{"formula": "monolayer WSi2N4 on Ru(11-20)", "xc": "r2SCAN+rVV10", "Wad (unrelaxed) [J/m²]": 0.864, "interlayer distance [angstrom]": 2.28, "contact work function [eV]": 4.44, "vacuum level shift on adding the 2D layer [eV]": -0.966}
{"formula": "Ra3GaN3", "sg": "Cmcm", "xc": "DFT (r2SCAN)", "density [g/cm3]": 7.91, "cohesive energy (E_coh) [eV/atom]": 3.53}